Simulation summary

When Ba3SrN2Br2 (space group Pm) is calculated with DFT-PBEsol (remark: doubtful), the hole mass (harmonic mean over directions) is 1.658 m_e.